Calculated properties

| crystal | space group | system | theory | remark | result |
|---|---|---|---|---|---|
| MoCo2Ge3 | Pmc2_1 | - | DFT-r2SCAN | - | energy above hull (E_hull) 89 meV atom⁻¹; E_coh 4.48 eV atom⁻¹; total density of states (TDOS) at EF 0.40 per eV per atom; γ_bare 5.70 mJ/(mol K²); mass density 8.42 g/cc |
| WCr (001) surface | Imma | 17.0 Å film | PBEsol+DMFT | - | γel 4.164 mJ/(mol K²) |
| Sc2NiPt2 | Immm | - | DFT-r2SCAN | - | energy above hull (E_hull) 105 meV atom⁻¹; E_coh 5.77 eV atom⁻¹; total density of states (TDOS) at EF 0.91 per eV per atom; γ_bare 10.75 mJ/(mol K²); mass density 10.33 g/cc; formation energy with SOC -0.953 eV atom⁻¹ |
| CoAu2In2 | P3m1 | - | PBEsol+DMFT | - | γel 16.390 mJ/(mol K²) |
| V3FeMn2Ge2N2 | Fmm2 | - | PBEsol+DMFT | - | γel 60.89 mJ/(mol K²) |
| Al0.6La0.4O1.5 glass | - | - | r2SCAN+rVV10 | a learned potential made the glass | vibrational entropy S_vib at 300 K 2.25 k_B per atom; zero-point energy (ZPE) 74.6 meV atom⁻¹ |
| AuSb2Se | Pmmm | - | DFT-r2SCAN | - | energy above hull (E_hull) 107 meV atom⁻¹; E_coh 2.81 eV atom⁻¹; total density of states (TDOS) at EF 0.39 per eV per atom; γ_bare 3.68 mJ/(mol K²); mass density 9.05 g/cc; formation energy with SOC -0.045 eV atom⁻¹ |
| NaTbS2 | R-3m | - | DFT-r2SCAN | - | heat capacity at 50 K and constant volume 24.8 J/(mol K); heat capacity at 100 K and constant volume 59.6 J/(mol K); heat capacity at 200 K and constant volume 86.0 J/(mol K); heat capacity at 298 K and constant volume 93.2 J/(mol K); heat capacity at 600 K and constant volume 98.0 J/(mol K); heat capacity at 1000 K and constant volume 99.2 J/(mol K) |
| CrCo | Pmma | - | PBEsol+DMFT | - | γel 6.508 mJ/(mol K²) |
| ZrVB2 | Amm2 | - | DFT-r2SCAN | - | energy above hull (E_hull) 142 meV atom⁻¹; E_coh 6.41 eV atom⁻¹; total density of states (TDOS) at EF 0.34 per eV per atom; γ_bare 3.20 mJ/(mol K²); mass density 5.97 g/cc |
| PdCuBr6 | C2/m | sheet, 2 layers | PBEsol+DMFT | - | γel 21.592 mJ/(mol K²) |
| CaIr2RhAl4 (10-10) surface | R-3m | 3.6 Å film | PBEsol+DMFT | - | γel 9.472 mJ/(mol K²) |
| Ta3FeNi | Cmmm | 1 + 1 superlattice | PBEsol+DMFT | - | γel 25.090 mJ/(mol K²) |
| Rh7Ga | Fm-3m | - | DFT-r2SCAN | - | energy above hull (E_hull) 2 meV atom⁻¹; E_coh 5.30 eV atom⁻¹; total density of states (TDOS) at EF 0.91 per eV per atom; γ_bare 17.20 mJ/(mol K²); mass density 11.95 g/cc |
| Zr2PdGa | Amm2 | - | DFT-r2SCAN | - | energy above hull (E_hull) 65 meV atom⁻¹; E_coh 5.22 eV atom⁻¹; total density of states (TDOS) at EF 0.84 per eV per atom; γ_bare 7.92 mJ/(mol K²); mass density 7.79 g/cc |
| chalcopyrite AgAlTe2 | - | - | DFT-r2SCAN | - | average linear CTE at 300 K 7.303 ×10⁻⁶ K⁻¹; heat-capacity-weighted average of the mode Grüneisen parameters at 300 K 0.811; Cp at 300 K 94.92 J/(mol K); S at 298.15 K 167.16 J/(mol K) |
| MoBe4C3 | P6_3/mmc | element: Mo | r2SCAN, harmonic | - | upper-to-lower edge frequency ratio of the lowest phonon band gap (r2SCAN, 1 if no gap) 1; DFT-r2SCAN zero point energy 108.9 meV atom⁻¹; S_vib(298 K, r2SCAN) 64.0 J/(mol K); molybdenum phonon band centre ωav (r2SCAN) 268 cm⁻¹; ⟨F⟩_Mo (r²SCAN) 454 N/m; square root of the one-axis MSD of molybdenum atoms at 0 K calculated with the r²SCAN functional 0.0269 angstrom |
| AlMoO4 | C2/m | - | r2SCAN, quasi-harmonic to first order, at constant pressure, with the electrons' part, if any | - | Cp(300 K) from r2SCAN 103.8 J/(mol K) |
| CdGaAsO | P-3 | - | PET-MAD, harmonic, at constant volume, on a structure that the potential relaxed and DFT didn't | - | MLIP harmonic CV(298 K) 87.2 J/(mol K) |
| NiAu3 | I4/mmm | - | PBEsol+DMFT | - | γel 9.844 mJ/(mol K²) |
| TiNi12Zn3 | P4/mmm | - | DFT-r2SCAN | - | energy above hull (E_hull) 11 meV atom⁻¹; E_coh 4.26 eV atom⁻¹; total density of states (TDOS) at EF 0.64 per eV per atom; γ_bare 24.0 mJ/(mol K²); mass density 8.86 g/cc |
| LiTlRu2O8 | R-3 | - | DFT-r2SCAN | - | energy above hull (E_hull) 106 meV atom⁻¹; E_coh 4.24 eV atom⁻¹; total density of states (TDOS) at EF 0.41 per eV per atom; γ_bare 11.6 mJ/(mol K²); mass density 5.06 g/cc; formation energy with SOC -0.975 eV atom⁻¹ |
| Y2TiInN | P4/mmm | - | DFT-r2SCAN | - | energy above hull (E_hull) 66 meV atom⁻¹; E_coh 5.11 eV atom⁻¹; total density of states (TDOS) at EF 0.36 per eV per atom; γ_bare 4.20 mJ/(mol K²); mass density 5.87 g/cc |
| Ce4C2I2Br3 | C2/m | - | r2SCAN+rVV10 | - | E_coh 5.12 eV atom⁻¹; total density of states (TDOS) at EF 0.16 per eV per atom; γ_bare 4.1 mJ/(mol K²); mass density 5.61 g/cc; formation energy with SOC -1.465 eV atom⁻¹ |